[DFT-PBEsol] tetragonal InGa2AlAs4 in I-42m: lowest q = 0 optical phonon frequency ν_opt (minus sign if imaginary) = 64.96 cm-1, linear CTE α_avg (300 K) = 5.009 ppm/°C, mean Gruneisen parameter ⟨γ⟩ (300 K) = 0.620, constant-pressure heat capacity at 300 K = 185.36 J/(mol K), entropy at 298.15 K = 268.08 J/(mol K)
[PBEsol, quasi-harmonic to first order, at constant pressure, with the electrons' part, if any] orthorhombic BaSi in Cmcm: heat capacity at constant pressure at 300 K by PBEsol = 48.4 J/(mol K)
[PET-OMAD-S (machine-learned potential)] trigonal BaMg2P2 in P-3m1: lowest q = 0 optical phonon frequency ν_opt (minus sign if imaginary) = 106.2 cm-1, linear CTE α_avg (300 K) = 13.67 ppm/°C, linear thermal expansivity normal to the c-axis at 300 K = 12.60 ppm/°C, αc at 300 K = 15.80 ppm/°C, mean Gruneisen parameter ⟨γ⟩ (300 K) = 1.415, constant-pressure heat capacity at 300 K = 116.40 J/(mol K)
[DFT-PBEsol] rhombohedral KYS2 in R-3m: lowest q = 0 optical phonon frequency ν_opt (minus sign if imaginary) = 106.5 cm-1, linear CTE α_avg (300 K) = 14.98 ppm/°C, linear thermal expansivity normal to the c-axis at 300 K = 11.84 ppm/°C, αc at 300 K = 21.28 ppm/°C, mean Gruneisen parameter ⟨γ⟩ (300 K) = 1.359, constant-pressure heat capacity at 300 K = 95.08 J/(mol K)
[PET-OMAD-S (machine-learned potential)] stishovite (SiO2), at a pressure of 16 GPa: lowest q = 0 optical phonon frequency ν_opt (minus sign if imaginary) = 187.5 cm-1, linear CTE α_avg (300 K) = 3.063 ppm/°C, linear thermal expansivity normal to the c-axis at 300 K = 3.912 ppm/°C, αc at 300 K = 1.366 ppm/°C, mean Gruneisen parameter ⟨γ⟩ (300 K) = 1.103, constant-pressure heat capacity at 300 K = 40.17 J/(mol K); vs experimental value: SiO2 (stishovite, P42/mnm) at ambient pressure: linear thermal expansion coefficient = 7.8 10⁻⁶/K (along a, 300 K), linear thermal expansion coefficient = 4.1 10⁻⁶/K (along c, 298 to 673 K), Grüneisen parameter = 1.57 (polycrystal, 298 K, ultrasonic pulse), heat capacity = 42.93 J/(mol K) (298 K)
[r²SCAN, quasi-harmonic to first order, at constant pressure] cubic Be2C in Fm-3m: Cp(300 K) from r2SCAN = 39.0 J/(mol K); vs experimental value: heat capacity = 43.3 J/(mol K) (298 K)
[PET-OMAD-S (machine-learned potential)] rhombohedral Al2PSb in R3m: lowest q = 0 optical phonon frequency ν_opt (minus sign if imaginary) = 70.81 cm-1, linear CTE α_avg (300 K) = 4.839 ppm/°C, mean Gruneisen parameter ⟨γ⟩ (300 K) = 0.616, constant-pressure heat capacity at 300 K = 87.96 J/(mol K), entropy at 298.15 K = 110.16 J/(mol K)
[PBEsol, harmonic] orthorhombic BaSiN2 in Cmce: ratio of upper to lower edge frequency of the lowest phonon band gap (PBEsol, 1 if no gap) = 1.11, ZPE (PBEsol) = 77.3 meV per atom, phonon entropy at 298 K calculated with the PBEsol functional = 80.8 J/(mol K)
[PET-OMAD-S (machine-learned potential)] defect chalcopyrite CdIn2Te4: lowest q = 0 optical phonon frequency ν_opt (minus sign if imaginary) = 45.65 cm-1, linear CTE α_avg (300 K) = 12.21 ppm/°C, mean Gruneisen parameter ⟨γ⟩ (300 K) = 0.797, constant-pressure heat capacity at 300 K = 171.78 J/(mol K), entropy at 298.15 K = 330.54 J/(mol K)
[PBEsol, quasi-harmonic to first order, at constant pressure, with the electrons' part, if any] PuCo6Ni6B6 in R-3m: heat capacity at constant pressure at 300 K by PBEsol = 405 J/(mol K)
[PET-OMAD-S (machine-learned potential)] rhombohedral Y2ScGaN4 in R-3m: lowest q = 0 optical phonon frequency ν_opt (minus sign if imaginary) = 75.36 cm-1, linear CTE α_avg (300 K) = 11.39 ppm/°C, linear thermal expansivity normal to the c-axis at 300 K = 11.31 ppm/°C, αc at 300 K = 11.56 ppm/°C, mean Gruneisen parameter ⟨γ⟩ (300 K) = 2.239, constant-pressure heat capacity at 300 K = 165.44 J/(mol K)
[r²SCAN+rVV10, harmonic] trigonal LaYCF in P-3m1: ratio of the frequencies just above and just below the lowest phonon gap in r2SCAN (1 for a gapless spectrum) = 1.22, vibrational zero-point energy at the r²SCAN level = 43.9 meV per atom, r2SCAN phonon entropy Sph(298 K) = 110.0 J/(mol K)